DFT results

r²SCAN run on Sc3Mg2Zr (P4/mmm) finished: volume of the conventional unit cell (6 atoms) = 142.1 Å³
PET-OMat-S (machine-learned potential) run on B₂Ru₃Y (P6/mmm) finished: unit cell volume = 79.38 Å³, number of atoms in the cell = 6
GGA-PBEsol run on NbTaW₃ (I4mm) finished: unit cell volume (10 atoms) = 163.2 Å³, volume per atom = 16.32 Å³
GGA-PBE run on GeO₈Si₃ (C2/m) finished: unit cell volume = 202.7 Å³, number of formula units Z = 2, volume per atom = 8.448 Å³